When Er_La in double perovskite MgLa2GeO6 is calculated with r2SCAN with HSE06 band edges, the number of unpaired electrons outside 4f shells in charge state +2 is 0.00, the number of unpaired electrons outside 4f shells in charge state +1 is 1 and the number of unpaired electrons outside 4f shells in charge state 0 is 0.00.
When Sm_Bi in Bi2Si3O9 [P6_3/m] is calculated with r2SCAN with HSE06 band edges, the number of unpaired electrons outside 4f shells in charge state +1 is 1 and the number of unpaired electrons outside 4f shells in charge state 0 is 0.00.